Q: What does r²SCAN+rVV10 give for C6H13NO4 [P2/c]?
A: The N 2p orbital occupancy per atom is 3.7 and the barycentre of the filled part of the N 2p band referenced to the valence band edge Ev is -6.86 eV.

Q: What does r2SCAN give for orthorhombic La2Ir5Ga4 [Fmmm]?
A: The ε″ (interband, 3 eV) is 11 and the ε″ (interband, 5 eV) is 6.8.

Q: What does r²SCAN with HSE06 band edges give for Mg vacancy in Mg2TaN3 [C2/m] (site 2d at 0 0.5 0.5, in the growth that favours it most)?
A: The ΔHf (EF = E_VBM + Eg/2) is 2.96 eV.

Task: estimate the PBEsol+DMFT at 600 K result for monoclinic Cu2Mg3O5 [C2].
Answer: magnetic-ion PDOS normalized to the total DOS at the poorer DMFT gap edge (0 when the gap is absent or determined by a wide band) 58 %

Q: What does HSE06 give for monoclinic InNbS4 [P2/c]?
A: The E_f is -0.7 eV per atom.

Task: estimate the rVV10 result for triclinic C8H14O4 [P1].
Answer: lattice parameter along the a axis 5.587 Å, lattice constant b 6.156 Å, c 6.499 Å, crystallographic density Dx 1.375 g/cm^3, mean NN distance 1.104 Å and shortest C–X distance (X in the first shell) 1.097 Å

Task: estimate the rev-vdW-DF2 result for rhombohedral Nb4SiC5 [R3m].
Answer: D(E) averaged from about 0.2 eV below to about 0.2 eV above EF 0.653 states/eV per atom

Task: estimate the r2SCAN result for orthorhombic SrAg2SnO4 [Pbcm].
Answer: E_f -1.6 eV per atom

Q: What does r2SCAN give for cubic LaMn4Sb12 [Im-3]?
A: The volume is 26 Å³/atom.

Q: What does r²SCAN+U give for monoclinic CaVF4 [C2/c]?
A: The E_f is -3.6 eV per atom.

Q: What does r2SCAN give for a film of NbCrN on SiGe(110)?
A: The interfacial energy σ is 0.23 J/m2.

Q: What does HSE06+SOC give for electrons in the conduction band of orthorhombic LuBiO3 [Pnma]?
A: The thermoelectric power at 300 K and a carrier density of 1e+18 cm⁻³ is -608 uV/K, the thermoelectric power at 300 K and a carrier density of 1e+19 cm⁻³ is -414 uV/K, the thermoelectric power at 300 K and a carrier density of 1e+20 cm⁻³ is -240 uV/K and the thermoelectric power at 300 K and a carrier density of 1e+21 cm⁻³ is -94 uV/K.